Cs3In(SO4)3 (R3c, rhombohedral) | DFT-r2SCAN | mean Bader charge (Cs): 0.92 e | mean Bader charge (In): 2.16 e | mean Bader charge (S): 4.07 e | mean Bader charge (O): -1.43 e
CuAsP (P21/c) | DFT-r2SCAN | mean Bader charge (Cu): 0.25 e | mean Bader charge (As): -0.10 e | mean Bader charge (P): -0.15 e
Ti4ZnAlC2 (P-6m2, hexagonal) | DFT-r2SCAN | mean Bader charge (Ti): 1.47 e | mean Bader charge (Zn): -0.89 e | mean Bader charge (Al): -0.83 e | mean Bader charge (C): -2.07 e
Li7NpS6 (R3, rhombohedral) | DFT-r2SCAN | mean Bader charge (Li): 0.89 e | mean Bader charge (Np): 2.07 e | mean Bader charge (S): -1.38 e
CaPd4In6 (I-42m, tetragonal) | DFT-r2SCAN | mean Bader charge (Ca): 1.42 e | mean Bader charge (Pd): -0.86 e | mean Bader charge (In): 0.34 e
Hf2CuGe2 (C2/m) | DFT-r2SCAN | mean Bader charge (Hf): 1.41 e | mean Bader charge (Cu): -0.54 e | mean Bader charge (Ge): -1.14 e
Ti6SiTe2 (P-62m, hexagonal) | DFT-r2SCAN | mean Bader charge (Ti): 0.97 e | mean Bader charge (Si): -2.37 e | mean Bader charge (Te): -1.71 e
Ti8Ta (I4/mmm, tetragonal) | DFT-r2SCAN | mean Bader charge (Ti): 0.30 e | mean Bader charge (Ta): -2.17 e